First-principles data

r²SCAN run on MgCd3HgTe5 in Cm finished: unit cell volume = 700.0 Å³, number of atoms in the cell = 20
r²SCAN run on Ir3Si5 in P21/c finished: unit cell volume (64 atoms) = 945.9 Å³, volume per atom = 14.78 Å³
LAK run on LiAlSiGeO6 in P2 finished: unit cell volume = 138.9 Å³, number of formula units Z = 1, volume per atom = 13.89 Å³
PBEsol run on Co2NiIn3 in P4/mmm finished: unit cell volume (Z = 1) = 88.25 Å³, volume per atom = 14.71 Å³
r²SCAN run on MnZnGa in P4/nmm finished: unit cell volume (Z = 2) = 92.82 Å³
r2SCAN+rVV10 run on Mg3Cd2ZnO6 in Amm2 finished: unit cell volume (24 atoms) = 296.4 Å³, volume per atom = 12.35 Å³
r²SCAN run on MgCuP in F-43m finished: unit cell volume = 194.3 Å³, number of formula units Z = 4
LDA run on YRh2Zn3 in P6/mmm finished: unit cell volume (Z = 1) = 94.63 Å³
PBE run on WSi3C4 in P3m1 finished: unit cell volume = 90.31 Å³, number of formula units Z = 1, volume per atom = 11.29 Å³
PBEsol run on Pb4SSe2Te in Cmmm finished: unit cell volume = 462.0 Å³, number of atoms in the cell = 16
r²SCAN run on ScGeB in I41md finished: unit cell volume = 164.3 Å³, number of atoms in the cell = 12
PBEsol run on Hf3Zr3PtSb2 in P-62m finished: unit cell volume (Z = 1) = 189.1 Å³
MACE-MPA-0 (machine-learned potential) run on MnAs in Pnma finished: unit cell volume = 117.0 Å³, number of formula units Z = 4, volume per atom = 14.63 Å³
PBEsol+D3(BJ) run on In2Ga2S3Se in P3m1 finished: unit cell volume = 184.7 Å³, number of formula units Z = 1
WC run on Y6InSnC2 in Fm-3m finished: unit cell volume (Z = 4) = 910.6 Å³
r²SCAN run on Cs2K4CdP2Te in R-3m finished: unit cell volume (hexagonal axes) = 1305 Å³, number of formula units Z = 3